DFT results

We ran r2SCAN on Ag4ZrS4 in I-42m and found that its bulk modulus B is 47 GPa. When Na2Pt4Sb3 in Cmce is calculated with r2SCAN, the bulk modulus B is 103 GPa. When Ba3LaO4 in I4/mmm is calculated with PBEsol, the bulk modulus B is 89 GPa. When Li3AcAsP in C2/m is calculated with PET-OMat-S (machine-learned potential), the bulk modulus B is 51 GPa. When hexagonal BaH2 is calculated with r2SCAN, the bulk modulus B is 34 GPa. When As2TeSe2 in R-3m is calculated with r2SCAN+D4, the bulk modulus B is 37 GPa. We ran PET-OMat-S (machine-learned potential) on HfNb2O4 in I41/amd (remark: doubtful: this method may have relaxed the cell to another structure than the given one) and found that its bulk modulus B is 186 GPa. We ran r2SCAN on YPd5Sb in P4/mmm and found that its bulk modulus B is 136 GPa.